FeNiSb2Ti2 in R3m, No. 160 by r2SCAN => ΔE_hull 0.0 meV atom⁻¹, atomisation energy per atom 4.54 eV/atom, density ρ 7.40 g/cm3, ΔEf with SOC -0.571 eV/atom
La3WO6Cl3 in P63/m by r2SCAN => VB1–VB2 splitting 0.01 eV
TiAuIn in F-43m, at 300 K by r2SCAN => force from third-order IFCs as % of that from second-order IFCs at classical thermal displacements 17, 100 × τ_4ph⁻¹/τ_total⁻¹ for heat-carrying modes 7, percentage contribution of tunneling to thermal conductivity 1
Ag12GaSn3 in P4/mmm by r2SCAN => worst-axis ρ0λ 12.5 ×10⁻¹⁶ Ω m²